First-principles data

Crystal; Symmetry; System; Theory; Remark; Result
rhombohedral alite (Ca3SiO5); -; La(Ca) defect, on the 9b lattice site at 0.17, 0.83, 0.78; r2SCAN with HSE06 band edges; "further charges may be stable; The perfect crystal gains by a distortion that a defect or a carrier set off in another calculation, so it is probably unstable at 0 K, and these numbers are for the undistorted form"; "no. of unpaired electrons for defect charge +1 0.00; no. of unpaired electrons for defect charge 0 1"
SrCo2GaN; Cmcm; -; r2SCAN; -; bulk modulus B 97 GPa
NbSnS2Se2; P-3m1; +2.4% biaxial strain in the (0001) plane; rVV10; -; "average DOS within approximately ±0.2 eV of the Fermi level 0.451 states/eV per atom; energy difference ΔE with respect to the unstrained lattice 10.97 meV per atom; mean biaxial stress (tension positive) 3.051 GPa"
rhombohedral HgIn(01-12)/A15 W(110) interface; -; -; r2SCAN+rVV10; -; "separation work 2.90 J/m2; shortest distance across the interface 2.84 Å; contact potential difference (CPD) -0.766 eV"